DFT results

Calculations on W incorporated on the Mo sublattice (site 1 of 2) in C7Mo2NbTa4 (Cm, #8) (sublattice concentration 1/6) with r2SCAN yield a substitution energy of 0.18 eV.

Calculations on Pd incorporated on the Au sublattice (8-fold site) in Au3Ca2SnZn4 (C222, #21) (sublattice concentration 1/9) with PBEsol yield a substitution energy of -0.39 eV.

Calculations on Ge incorporated on the Sb sublattice in Pd2SbTi (P4/mmm, #123) (sublattice concentration 1/8) with SevenNet-0 (machine-learned potential) yield a substitution energy of -0.37 eV.

With HSE06, we obtain for Li incorporated on the Nb sublattice in NbS (P3m1, #156) (sublattice concentration 1/18) (remark: doubtful: the cell isn't fully relaxed) a substitution energy of -1.13 eV.

Calculations on Se incorporated on the Cu sublattice in 3R beta-CCuNS (sublattice concentration 1/16) with r2SCAN yield a substitution energy of 2.58 eV.

With OFR2, we obtain for In incorporated on the Ti sublattice in A15 PtTi3 (sublattice concentration 1/24) (remark: doubtful: it includes the strain energy of another functional's geometry) a substitution energy of 0.52 eV.

Calculations on Si incorporated on the C sublattice in Al2CTa3 (P4132, #213) (sublattice concentration 1/4) with LAK yield a substitution energy of 2.67 eV.

With LDA, we obtain for Cd substituting for Zn in LiZn2GaS4 (I-42m) (1 in 8) (remark: doubtful: it includes the strain energy of another functional's geometry) a substitution energy of 0.53 eV.

Calculations on Zn incorporated on the Si sublattice in Cu5S7Si2 (P1, #1) (sublattice concentration 1/4) with HSE06 yield a substitution energy of 1.62 eV.

Calculations on Co incorporated on the Ga sublattice in GaNTi2 MAX phase (sublattice concentration 1/8) with PBEsol yield a substitution energy of 1.54 eV.

Calculations on Na incorporated on the Mo sublattice in 2H-MoSe2 (sublattice concentration 1/8) with PET-OMat-S+D3(BJ) (machine-learned potential) yield a substitution energy of 3.69 eV.

With rVV10, we obtain for Ag incorporated on the Zn sublattice in beta-C2O4Zn (sublattice concentration 1/4) a substitution energy of 3.24 eV.

Calculations on As substituting for P in Ni8In2P (P4/mmm) (1 in 4) with r2SCAN yield a substitution energy of 1.14 eV.

Calculations on Ta incorporated on the Hf sublattice in a sheet of HfS4Ti (sublattice concentration 1/6) with PBEsol (remark: doubtful) yield a substitution energy of 1.39 eV.

Calculations on Nb incorporated on the Ta sublattice (site 2 of 4) in C6Ta4TiW (P3m1, #156) (sublattice concentration 1/16) with r2SCAN (remark: doubtful: the cells may differ in a second way, such as a distortion that only some of them made, so their differences needn't come from the stated change) yield a substitution energy of -0.07 eV.

Calculations on Se incorporated on the S sublattice (site 2 of 2) in AgAlS2 (Pna21, #33) (sublattice concentration 1/16) with r2SCAN+D3(BJ) yield a substitution energy of 0.52 eV.

With LDA, we obtain for Hf incorporated on the Ti sublattice in GaNb6Ti (Amm2, #38) (sublattice concentration 1/4) (remark: doubtful: it includes the strain energy of another functional's geometry) a substitution energy of 0.16 eV.

Calculations on Y incorporated on the Pa sublattice in P2Pa (P4/nmm, #129) (sublattice concentration 1/8) with r2SCAN+SOC (remark: doubtful: it includes the strain energy of another functional's geometry) yield a substitution energy of -0.09 eV.

With HSE06, we obtain for In incorporated on the Bi sublattice in Ba3BiO (Pm-3m, #221) (sublattice concentration 1/8) (remark: doubtful) a substitution energy of 0.66 eV.

Calculations on Na incorporated on the Sb sublattice (site 2 of 2) in hexagonal GeSb4Te7 (P-3m1, #164) (sublattice concentration 1/16) with rVV10 (remark: doubtful) yield a substitution energy of -0.63 eV.

With WC, we obtain for Bi incorporated on the Cu sublattice in delafossite AlCuO2 (R-3m, #166) (sublattice concentration 1/13) (remark: doubtful: it includes the strain energy of another functional's geometry) a substitution energy of 1.62 eV.

Calculations on As incorporated on the S sublattice (site 1 of 3) in hexagonal Ga2S3 (sublattice concentration 1/18) with HSE06 yield a substitution energy of 1.96 eV.

Calculations on Nb substituting for Hf (site 1 of 2) in Hf2ZrTaS8 (P2/m) (1 in 4) with HSE06+D3(BJ) yield a substitution energy of 2.36 eV.

Calculations on Al incorporated on the Ge sublattice in GeIrV6 (Pm-3, #200) (sublattice concentration 1/4) with BEEF-vdW yield a substitution energy of 0.34 eV.

Calculations on Sn incorporated on the Si sublattice in Rh2Si (Pnma, #62) (sublattice concentration 1/8) with r2SCAN yield a substitution energy of 1.74 eV.

With HSE06, we obtain for In incorporated on the Sn sublattice in Mg7Sn (I4/mmm, #139) (sublattice concentration 1/9) a substitution energy of 0.13 eV.

With PBEsol, we obtain for Bi incorporated on the Sn sublattice in Pd9PtSn2 (P4/mmm, #123) (sublattice concentration 1/4) a substitution energy of 1.16 eV.

With HSE06, we obtain for Nb incorporated on the Sn sublattice in pyrochlore La2O7Sn2 (sublattice concentration 1/8) a substitution energy of -2.68 eV.

With optPBE-vdW, we obtain for I incorporated on the Te sublattice (site 1 of 2) in S2SeTeZn4 (P3m1, #156) (sublattice concentration 1/8) (remark: doubtful: it includes the strain energy of another functional's geometry) a substitution energy of 0.48 eV.

Calculations on Te substituting for Bi in Ba2BiTaO6 (R-3) (1 in 4) with r2SCAN yield a substitution energy of 2.23 eV.

With PBEsol, we obtain for Te incorporated on the Se sublattice (site 1 of 4) in SSe2Zn3 (Cm, #8) (sublattice concentration 1/12) a substitution energy of 0.80 eV.

Calculations on Br incorporated on the Te sublattice in Pd5ScTe (P4/mmm, #123) (sublattice concentration 1/4) with r2SCAN+rVV10+SOC (remark: doubtful: it includes the strain energy of another functional's geometry) yield a substitution energy of 1.10 eV.